Within r²SCAN, Ag2Cu9La [R-3m] is found to have an ω_p of 4.18 eV, a root-mean-square Fermi velocity of 5.13 ×10⁵ m/s, an electrical resistivity times electron MFP of 15.6 ×10⁻¹⁶ Ω m², a minimum plasma frequency of 3.94 eV, a largest intraband plasma frequency of 4.64 eV and a ρλ along the most favorable axis of 13.8 ×10⁻¹⁶ Ω m².
MgZn4Ge [F-43m] was studied in r²SCAN, where its ω_p equals 7.78 eV, its root-mean-square Fermi velocity equals 10.2 ×10⁵ m/s and its electrical resistivity times electron MFP equals 9.00 ×10⁻¹⁶ Ω m².
Within r²SCAN, Nb6CrGa [Pm-3] is found to have an ω_p of 3.21 eV, a root-mean-square Fermi velocity of 3.34 ×10⁵ m/s, an electrical resistivity times electron MFP of 18.0 ×10⁻¹⁶ Ω m² and a current spin polarization of 20 %.
Within r²SCAN, AsPSc3 [Pmmn] is found to have an ω_p of 2.27 eV, a root-mean-square Fermi velocity of 2.73 ×10⁵ m/s, an electrical resistivity times electron MFP of 26.8 ×10⁻¹⁶ Ω m², a minimum plasma frequency of 1.81 eV, a largest intraband plasma frequency of 2.86 eV and a ρλ along the most favorable axis of 16.6 ×10⁻¹⁶ Ω m².
DyGe2Ni [Immm] was studied in r²SCAN, where its ω_p equals 3.95 eV, its root-mean-square Fermi velocity equals 5.29 ×10⁵ m/s, its electrical resistivity times electron MFP equals 17.9 ×10⁻¹⁶ Ω m², its minimum plasma frequency equals 2.84 eV, its largest intraband plasma frequency equals 4.51 eV and its ρλ along the most favorable axis equals 14.0 ×10⁻¹⁶ Ω m².
Ga7PtSr2 [P-4m2] was studied in r²SCAN, where its ω_p equals 4.97 eV, its root-mean-square Fermi velocity equals 7.99 ×10⁵ m/s, its electrical resistivity times electron MFP equals 16.8 ×10⁻¹⁶ Ω m², its minimum plasma frequency equals 3.36 eV, its largest intraband plasma frequency equals 5.60 eV and its ρλ along the most favorable axis equals 13.5 ×10⁻¹⁶ Ω m².
Within r²SCAN, AgCoY4 [F-43m] is found to have an ω_p of 1.05 eV, a root-mean-square Fermi velocity of 1.09 ×10⁵ m/s and an electrical resistivity times electron MFP of 55.4 ×10⁻¹⁶ Ω m².
Within r²SCAN, Co3Mn3Si2 [R3m] is found to have an ω_p of 2.79 eV, a root-mean-square Fermi velocity of 3.19 ×10⁵ m/s, an electrical resistivity times electron MFP of 22.4 ×10⁻¹⁶ Ω m², a minimum plasma frequency of 1.96 eV, a largest intraband plasma frequency of 3.12 eV and a ρλ along the most favorable axis of 18.2 ×10⁻¹⁶ Ω m².
Mo6TaW [P4/mmm] was studied in r²SCAN, where its ω_p equals 5.98 eV, its root-mean-square Fermi velocity equals 7.69 ×10⁵ m/s, its electrical resistivity times electron MFP equals 11.5 ×10⁻¹⁶ Ω m², its minimum plasma frequency equals 5.95 eV, its largest intraband plasma frequency equals 6.02 eV and its ρλ along the most favorable axis equals 11.0 ×10⁻¹⁶ Ω m².
Within r²SCAN, CuPd2Pt3 [C2/c] is found to have an ω_p of 4.24 eV, a root-mean-square Fermi velocity of 2.87 ×10⁵ m/s, an electrical resistivity times electron MFP of 8.95 ×10⁻¹⁶ Ω m², a minimum plasma frequency of 3.60 eV, a largest intraband plasma frequency of 4.63 eV and a ρλ along the most favorable axis of 7.78 ×10⁻¹⁶ Ω m².
Au2MoPd2 [P-3m1] was studied in r²SCAN, where its ω_p equals 6.57 eV, its root-mean-square Fermi velocity equals 5.34 ×10⁵ m/s, its electrical resistivity times electron MFP equals 7.90 ×10⁻¹⁶ Ω m², its minimum plasma frequency equals 4.69 eV, its largest intraband plasma frequency equals 7.33 eV and its ρλ along the most favorable axis equals 6.13 ×10⁻¹⁶ Ω m².
Ba2In3Ni2 [C2/m] was studied in r²SCAN, where its ω_p equals 3.03 eV, its root-mean-square Fermi velocity equals 3.86 ×10⁵ m/s, its electrical resistivity times electron MFP equals 22.9 ×10⁻¹⁶ Ω m², its minimum plasma frequency equals 2.49 eV, its largest intraband plasma frequency equals 3.58 eV and its ρλ along the most favorable axis equals 17.6 ×10⁻¹⁶ Ω m².
Within r²SCAN, Au4Cu3Ni2 [C2/m] is found to have an ω_p of 5.92 eV, a root-mean-square Fermi velocity of 6.51 ×10⁵ m/s, an electrical resistivity times electron MFP of 9.47 ×10⁻¹⁶ Ω m², a minimum plasma frequency of 5.83 eV, a largest intraband plasma frequency of 6.01 eV and a ρλ along the most favorable axis of 9.28 ×10⁻¹⁶ Ω m².
KNaPo5 [Cm] was studied in r²SCAN+rVV10, where its ω_p equals 1.96 eV, its root-mean-square Fermi velocity equals 7.31 ×10⁵ m/s, its electrical resistivity times electron MFP equals 102 ×10⁻¹⁶ Ω m², its minimum plasma frequency equals 0.82 eV, its largest intraband plasma frequency equals 2.95 eV and its ρλ along the most favorable axis equals 50.5 ×10⁻¹⁶ Ω m².
C2Na3O6 [Pnnm] was studied in r²SCAN, where its ω_p equals 1.03 eV, its root-mean-square Fermi velocity equals 1.01 ×10⁵ m/s, its electrical resistivity times electron MFP equals 49.3 ×10⁻¹⁶ Ω m², its minimum plasma frequency equals 0.18 eV, its largest intraband plasma frequency equals 1.48 eV and its ρλ along the most favorable axis equals 24.8 ×10⁻¹⁶ Ω m².
Hf6MoZn5 [Cmmm] was studied in r²SCAN, where its ω_p equals 2.61 eV, its root-mean-square Fermi velocity equals 2.71 ×10⁵ m/s, its electrical resistivity times electron MFP equals 20.6 ×10⁻¹⁶ Ω m², its minimum plasma frequency equals 2.02 eV, its largest intraband plasma frequency equals 3.09 eV and its ρλ along the most favorable axis equals 15.3 ×10⁻¹⁶ Ω m².